Formula & Space group & System & Functional & Remark & Result \\
\hline
CoCu$_8$ & I4/mmm & - & EAM (force field) & - & B$_0$ 134 GPa \\
SmZnAsO & P4/nmm & - & r²SCAN & - & volume per atom 17.9 Å3/atom \\
La$_2$CuTiSe$_5$ & Cmc2$_1$ & - & r²SCAN & - & volume per atom 23.5 Å3/atom \\
pyrite FeS2 & Pa-3 & - & HSE06+D3 & - & magnetic moment per atom 0.00 μB per atom \\
Y$_2$AuAl & P4/mmm & - & r²SCAN & - & Bader volume averaged over Y sites 16.7 Å^3; Bader volume averaged over Au sites 30.4 Å^3; Bader volume averaged over Al sites 30.1 Å^3 \\
substitutional Te on the As site at the Pd(001)/GaAs(001) interface & - & 1.56×10¹⁴ per cm² & r²SCAN & a lone dopant may differ; an idealized interface; this method failed its lab check on Si and Ge & barrier height for electrons (Φ$_B$,n) 0.44 eV; Schottky barrier height to p-type material, φ$_{Bp}$ 0.52 eV \\
RbWO(P2O7) & P21/c & - & HSE & - & electronic dielectric constant 2.67; optical index n 1.63; birefringence Δn 0.042; reflectivity below the band gap 0.058; high-frequency polarizability α$_∞$ 15.3 Å³ per formula unit \\
ZnInGaS$_4$ & I$\bar{4}$ & on the lattice of ZnInGaSe4 & PET-OMAD-S (machine-learned potential) & without LO-TO splitting & highest optical phonon frequency at Γ 309 cm^-1 \\